r²SCAN predicts that HgNi (Pm-3m, cubic) has a unit-cell volume of 30.10 Å³, a number of formula units Z of 1 and a volume per atom of 15.05 Å³.
HSE06 gives Ag4PtNb (P2/m, monoclinic) a unit cell volume (6 atoms) of 102.0 Å³.
r2SCAN+U gives Co2LiO4 (C2/c, monoclinic) a unit cell volume of 253.1 Å³ and a number of atoms in the cell of 28.
GGA-PBEsol predicts that Hf8In3GaC4 (Imm2) has a volume of the unit cell of 540.5 Å³ and a number of atoms in the cell of 32.
LDA gives NbHf2VO8 (Cmm2, orthorhombic) a unit-cell volume (Z = 2) of 272.0 Å³ and a volume per atom of 11.34 Å³.
GGA-PBE predicts that HfSi5N8 (R-3m, rhombohedral) has a volume of the unit cell (hexagonal axes, 42 atoms) of 392.6 Å³.
CHGNet 0.3.0 (machine-learned potential) gives MoScO2 (R-3m, rhombohedral) a unit cell volume (hexagonal axes) of 176.5 Å³ and a number of formula units Z of 3.
r2SCAN+rVV10 predicts that hexagonal BiNa3 (P63/mmc, hexagonal) has a cell volume V (8 atoms) of 242.2 Å³.